Calculated properties

crystal, space group, case, functional, remark, energy relative to the P3m1 ordering with 22% unlike pairs [meV per atom]
ordered MoS0.5Te1.5, P3m1, P3m1 order with 18% unlike pairs, PET-MAD-S 1.6 (machine-learned potential), doubtful: it includes the strain energy of another functional's geometry, -1.146